- YPd7 in Fm-3m: DFT-PBEsol enthalpy of formation -0.43 eV per atom
- Ti3Fe5B2 in P4/mbm: DFT-r2SCAN enthalpy of formation -0.30 eV per atom
- monoclinic PdLa<sub>2</sub>Ge in No. 11: DFT-r2SCAN enthalpy of formation -0.89 eV per atom
- trigonal Zn<sub>4</sub>SnTe<sub>5</sub> in No. 156: DFT-PBEsol enthalpy of formation -0.29 eV per atom
- orthorhombic GaB<sub>2</sub>As<sub>3</sub> in No. 44: PBEsol+D3(BJ) (remark: doubtful: it includes the strain energy of another functional's geometry) enthalpy of formation 0.01 eV per atom
- orthorhombic Al<sub>2</sub>Ti in No. 65: optB86b-vdW (remark: doubtful: it includes the strain energy of another functional's geometry) enthalpy of formation -0.44 eV per atom
- orthorhombic AlNiCoTi in No. 47: DFT (LDA) (remark: doubtful: it includes the strain energy of another functional's geometry) enthalpy of formation -0.59 eV per atom
- orthorhombic ordered Ga<sub>2</sub>S<sub>2</sub>Te<sub>0.5</sub>Se<sub>0.5</sub> in No. 44: DFT (LDA) (remark: doubtful: it includes the strain energy of another functional's geometry) enthalpy of formation -0.63 eV per atom
- trigonal TaZr<sub>3</sub>C<sub>2</sub> in No. 164: DFT-PBEsol enthalpy of formation -0.62 eV per atom
- Cs2SrOsO6 in Fm-3m: r²SCAN+D3(BJ) enthalpy of formation -1.89 eV per atom
- Cs2Tl2PdSn2Te9 in Fmmm: r²SCAN+rVV10 enthalpy of formation -0.50 eV per atom
- triclinic PdRb<sub>4</sub>P<sub>2</sub>S<sub>8</sub> in No. 2: r²SCAN+rVV10 enthalpy of formation -1.01 eV per atom
- tetragonal MnTa<sub>2</sub> in No. 140: MACE-MPA-0 (machine-learned potential) enthalpy of formation -0.10 eV per atom
- monoclinic ordered In<sub>0.5</sub>Al<sub>0.5</sub>Te in No. 12: DFT-PBEsol enthalpy of formation -0.24 eV per atom
- monoclinic AgCuIn<sub>2</sub> in No. 6: DFT-PBEsol enthalpy of formation 0.05 eV per atom
- cubic PbCo<sub>2</sub>Mn in No. 225: DFT (LDA) enthalpy of formation 0.30 eV per atom
- orthorhombic Cu<sub>2</sub>OSe in No. 63: DFT-r2SCAN enthalpy of formation -0.40 eV per atom
- monoclinic ZrHg<sub>3</sub>Se<sub>2</sub>Br<sub>6</sub> in No. 14: DFT-HSE06 enthalpy of formation -0.97 eV per atom
- orthorhombic Rh<sub>2</sub>Ta in No. 63: DFT-PBEsol enthalpy of formation -0.55 eV per atom
- tetragonal AlCd<sub>2</sub>CuTe<sub>4</sub> in No. 121: DFT-r2SCAN enthalpy of formation -0.49 eV per atom
- orthorhombic BeYKTe<sub>3</sub> in No. 63: r²SCAN+rVV10 enthalpy of formation -1.21 eV per atom
- Ag3SeF2 in Immm: DFT-HSE06 (remark: doubtful: it includes the strain energy of another functional's geometry) enthalpy of formation -0.75 eV per atom
- orthorhombic AlZn<sub>2</sub>Sr<sub>6</sub> in No. 71: DFT-r2SCAN enthalpy of formation -0.11 eV per atom
- hexagonal HgCaPH in No. 186: SevenNet-l3i5 (machine-learned potential) enthalpy of formation -0.45 eV per atom